Calculated properties

Ni5S8 (F-43m) / DFT (PBE) / total spin moment per formula unit: 0.00 μB
scandium(III) telluride (Sc2Te3) (P2/m) / r²SCAN+rVV10 / total spin moment per formula unit: 0.00 μB
CsSe3Ta (P63mc) / HSEsol / total spin moment per formula unit: 0.00 μB
Mn9O16Zn3 (P-4m2) / HSE06 hybrid DFT (remark: the magnetic order is undecided) / total spin moment per formula unit: 5.00 μB
ScSnTi2 (Cmcm) / r2SCAN meta-GGA / total spin moment per formula unit: 0.00 μB
Fe8Ir (C2/m) / r2SCAN meta-GGA (remark: another spin order may be lower) / total spin moment per formula unit: 21.87 μB
CsGeH3 (P21/m) / r²SCAN+rVV10 / total spin moment per formula unit: 0.00 μB
hübnerite (manganese tungstate) / SCAN (remark: other calculations of this phase find no net moment) / total spin moment per formula unit: 5.00 μB
As2FeLiO7 (C2) / DFT (PBEsol) (remark: other calculations of this phase find no net moment) / total spin moment per formula unit: 5.00 μB
In2RbSe4Tl (P4/nbm) / r²SCAN+rVV10 / total spin moment per formula unit: 0.00 μB
CuNb4S8 (F-43m) / DFT (PBEsol) / total spin moment per formula unit: 0.00 μB
MoWFe4Pt6 (I4/mmm) / DFT (PBEsol) (remark: another spin order may be lower) / total spin moment per formula unit: 13.07 μB
Cu3V (P63/mmc) / r2SCAN meta-GGA (remark: not the ground state) / total spin moment per formula unit: 2.53 μB
Cu4Ni2PtRh (Fmm2) / r2SCAN meta-GGA (remark: another spin order may be lower) / total spin moment per formula unit: 2.3 μB
AsOY (P4/nmm) / r2SCAN meta-GGA / total spin moment per formula unit: 0.00 μB
Li2NiO2 (P-3m1) / r2SCAN meta-GGA (remark: other calculations of this phase find no net moment) / total spin moment per formula unit: 2.0 μB
PbSr3 (Pm-3m) / DFT (PBE) / total spin moment per formula unit: 0.00 μB
C2O6RbTi (P-4n2) / r²SCAN+rVV10 / total spin moment per formula unit: 0.00 μB
Fe5Pt3 (I-4m2) / MS1 (remark: another spin order may be lower) / total spin moment per formula unit: 15.58 μB
Ce3Co5Ni (Imma) / DFT (PBE) / total spin moment per formula unit: 0.00 μB
MoNb2Os (Fm-3m) / r2SCAN meta-GGA / total spin moment per formula unit: 0.00 μB
Cs2VSe3 (C2/m) / r²SCAN+rVV10 / total spin moment per formula unit: 0.00 μB
B4NbV (P6/mmm) / r2SCAN meta-GGA / total spin moment per formula unit: 0.00 μB
FeHf2In (P4/mmm) / r2SCAN meta-GGA (remark: doubtful: it relaxed to a cell whose proportions differ from the given one's by over 8%) / total spin moment per formula unit: 1.01 μB
SbTe (R-3m) / r²SCAN+D4 / total spin moment per formula unit: 0.00 μB
CoI2O3Sr3 (P-6m2) / r²SCAN+U (remark: the magnetic order is undecided) / total spin moment per formula unit: 3.00 μB
Rh5Ti2V (Pbam) / r2SCAN meta-GGA / total spin moment per formula unit: 0.00 μB
FeMnSi4 (P4/mmm) / TM / total spin moment per formula unit: 0.62 μB
Th(NH2)N (P21/c) / r²SCAN+rVV10 / total spin moment per formula unit: 0.00 μB
AsF3Mn2Sr (I-4m2) / r2SCAN meta-GGA (remark: the magnetic order is undecided) / total spin moment per formula unit: 5.00 μB
Se2Y5Zn2 (Cmce) / r2SCAN meta-GGA / total spin moment per formula unit: 0.77 μB
CoPt2 (I4/mmm) / WC / total spin moment per formula unit: 2.59 μB